{"compound": "CaCd2As2(0001)/ZnTe(111)A, lattice match 2", "method": "r2SCAN+rVV10", "interfacial dipole [eV]": -0.298}